HSE06 with spin-orbit coupling where it matters, at 300 K gives Sr$_6$PbFe$_4$O$_{10}$Cl$_6$ (P-4m2, #115) (carriers: holes) (remark: without spin-orbit coupling) a density-of-states mass of the holes in HSE06 of 0.88 mₑ.